First-principles data

Calculations on VRh6In (P4/mmm) with MACE-MPA-0 (machine-learned potential) yield a unit cell volume of 117.2 Å³, a number of atoms in the cell of 8 and a volume per atom of 14.65 Å³.
With AM05, we obtain for Hf2 Mn1 W3 (No. 166) a unit cell volume (hexagonal axes) of 299.0 Å³ and a number of formula units Z of 3.
With r²SCAN, we obtain for As3 Ca2 In1 Pt7 (No. 119) a unit cell volume of 478.4 Å³ and a number of formula units Z of 2.
Calculations on Al1 Cl6 K1 Rb2 (No. 225) with r²SCAN+rVV10 yield a unit cell volume (Z = 4) of 1132 Å³.